Calculated properties

In₇P₆Sb (space group #160) was studied in r²SCAN, where its unit cell volume (hexagonal axes, 42 atoms) equals 1134 Å³.